Computed values

compound  case  theory  remark  E(+2/-1) - E_VBM [eV]  E(+2/-2) - E_VBM [eV]
amorphous yttrium-oxygen (40 at.% Y and 60 at.% O)  Cᵢ center, mean over sites  r2SCAN  the same calculation in HSE06 failed its lab check; a learned potential made the glass  2.76  2.79